[r2SCAN+rVV10] ZrSeS [P3m1]: u_rms,∥c(Zr, 298 K) = 0.129 Å, Zr RMS displacement ⊥ c at 298 K = 0.081 Å, u_rms,∥c(Se, 298 K) = 0.101 Å, Se RMS displacement ⊥ c at 298 K = 0.091 Å, u_rms,∥c(S, 298 K) = 0.102 Å, S RMS displacement ⊥ c at 298 K = 0.090 Å
[DFT (r2SCAN)] BaGaSnH [P3m1]: u_rms,∥c(H, 298 K) = 0.155 Å, H RMS displacement ⊥ c at 298 K = 0.166 Å
[DFT (r2SCAN)] AgAl3As2Se2 [P-4m2]: u_rms,∥c(Ag, 298 K) = 0.141 Å, Ag RMS displacement ⊥ c at 298 K = 0.193 Å, u_rms,∥c(Al, 298 K) = 0.099 Å, Al RMS displacement ⊥ c at 298 K = 0.096 Å, u_rms,∥c(As, 298 K) = 0.092 Å, As RMS displacement ⊥ c at 298 K = 0.087 Å
[DFT (r2SCAN)] EuCrTeO6 [P-31c]: u_rms,∥c(O, 298 K) = 0.085 Å, O RMS displacement ⊥ c at 298 K = 0.080 Å
[r2SCAN+U] epsilon-TiO: u_rms,∥c(Ti, 298 K) = 0.053 Å, Ti RMS displacement ⊥ c at 298 K = 0.055 Å, u_rms,∥c(O, 298 K) = 0.064 Å, O RMS displacement ⊥ c at 298 K = 0.061 Å
[r2SCAN+U] CoNbO4 [C2/m]: rms displacement of O along the a axis at 298 K = 0.073 Å, rms displacement of O along the b axis at 298 K = 0.078 Å, u_rms,∥c(O, 298 K) = 0.071 Å
[r2SCAN+rVV10] molybdomenite (PbSeO3): rms displacement of Pb along the a axis at 298 K = 0.111 Å, rms displacement of Pb along the b axis at 298 K = 0.141 Å, u_rms,∥c(Pb, 298 K) = 0.115 Å, rms displacement of Se along the a axis at 298 K = 0.094 Å, rms displacement of Se along the b axis at 298 K = 0.114 Å, u_rms,∥c(Se, 298 K) = 0.096 Å
[DFT (r2SCAN)] LiGaCl4 [P21/c]: rms displacement of Cl along the a axis at 298 K = 0.170 Å, rms displacement of Cl along the b axis at 298 K = 0.204 Å, u_rms,∥c(Cl, 298 K) = 0.187 Å